First-principles data

cubic silver telluride (AgTe) (space group Fm-3m) by r²SCAN => unit cell volume 197.5 Å³, number of formula units Z 4, volume per atom 24.69 Å³
tetragonal silver aluminum telluride (AgAlTe₂) (space group P-4m2) by PBEsol => unit cell volume 119.6 Å³, number of formula units Z 1
monoclinic zirconium vanadium nitride (Zr₂VN₃) (space group C2/m) by SevenNet-0 (machine-learned potential) => unit cell volume 134.8 Å³, number of formula units Z 2
B2 RuAl (space group Pm-3m) by LDA => unit cell volume 25.83 Å³, number of atoms in the cell 2
triclinic AgMnPO₄ (space group P-1) by PBE+U => unit cell volume 366.2 Å³, number of atoms in the cell 28
trigonal SnP₄S₇ (space group P-3m1) by rev-vdW-DF2 => unit cell volume (12 atoms) 222.1 Å³
rhombohedral La₄Zn₂InAl intermetallic (space group R-3m) by r²SCAN => unit cell volume (hexagonal axes) 677.5 Å³, number of atoms in the cell 24
tetragonal tantalum oxide (Ta₂O₅) (space group I4/mmm) by SevenNet-0+D3(BJ) (machine-learned potential) => unit cell volume (Z = 2) 267.8 Å³
tetragonal samarium scandium arsenide (SmScAs) (space group P4/nmm) by PBE => unit cell volume (6 atoms) 139.9 Å³
tetragonal strontium indium oxide (Sr₃In₂O₆) (space group I4/mmm) by SevenNet-0 (machine-learned potential) => unit cell volume 358.7 Å³, number of atoms in the cell 22
tetragonal Hg₂PbSn intermetallic (space group P4/mmm) by r²SCAN => unit cell volume (Z = 1) 106.1 Å³, volume per atom 26.52 Å³
tetragonal EuLu₃Hg₂Cd₂ intermetallic (space group P-4m2) by PBE => unit cell volume 206.1 Å³, number of formula units Z 1
triclinic H₄P₃O₂Cl₇ (space group P1) by r²SCAN+D4 => unit cell volume 362.4 Å³, number of formula units Z 1
rhombohedral Pt₃Cu₂ intermetallic (space group R-3m) by optB86b-vdW => unit cell volume (hexagonal axes) 211.3 Å³, number of atoms in the cell 15
HoPt2 (space group Fd-3m) by r²SCAN+D3 => unit cell volume 435.1 Å³, number of atoms in the cell 24, volume per atom 18.13 Å³
Ga2PCl (space group P-6m2) by LDA => unit cell volume 211.4 Å³, number of atoms in the cell 8
monoclinic Ru₂PN₃ (space group Pm) by PBEsol => unit cell volume 60.89 Å³, number of atoms in the cell 6
tetragonal Sr₃Au₂Fe₂O₅Se₂ (space group I4/mmm) by r²SCAN => unit cell volume 453.6 Å³, number of atoms in the cell 28
Rb4Ac3NpTe8 (space group R-3m) by r²SCAN+rVV10 => unit cell volume (hexagonal axes) 2014 Å³, number of atoms in the cell 48
monoclinic Cu₃PS₄ (space group Pc) by PBEsol => unit cell volume (Z = 2) 277.9 Å³
trigonal barium calcium arsenide (BaCa₂As₂) (space group P-3m1) by WC => unit cell volume 160.3 Å³, number of formula units Z 1
tetragonal HfTiNbSn intermetallic (space group P4mm) by HSE06 => unit cell volume 77.83 Å³, number of atoms in the cell 4, volume per atom 19.46 Å³
monticellite (CaMgSiO4) (space group Pnma) by rVV10 => unit cell volume 348.0 Å³, number of atoms in the cell 28
tetragonal lithium cadmium indium telluride (LiCd₂InTe₄) (space group I-42m) by PBEsol+D3(BJ) => unit cell volume 506.2 Å³, number of formula units Z 2
tetragonal TaNb₂Mo₅ intermetallic (space group I4/mmm) by PET-OMAD-S (machine-learned potential) => unit cell volume (16 atoms) 256.8 Å³, volume per atom 16.05 Å³
Pb2HfSnO6 (space group P4/m) by PBEsol => unit cell volume 136.0 Å³, number of atoms in the cell 10
rhombohedral yttrium bismuth telluride (YBiTe₃) (space group R3m) by optB86b-vdW => unit cell volume (hexagonal axes) 511.4 Å³, number of formula units Z 3, volume per atom 34.09 Å³
tetragonal LaMg₈Zn₄ intermetallic (space group I4/mmm) by r²SCAN => unit cell volume (26 atoms) 528.6 Å³
gamma-MnO(OH) (space group P21/c) by r²SCAN+U => unit cell volume 136.5 Å³, number of atoms in the cell 16
cubic potassium bromide (KBr) (space group F-43m) by PBEsol => unit cell volume (8 atoms) 386.4 Å³, volume per atom 48.30 Å³
Th2SnSi3 (space group Imm2) by r²SCAN+rVV10 => unit cell volume (12 atoms) 275.2 Å³, volume per atom 22.93 Å³
rhombohedral CaIr₃PtSn₃Sb₉ (space group R3) by r²SCAN+rVV10 => unit cell volume (hexagonal axes, Z = 3) 1225 Å³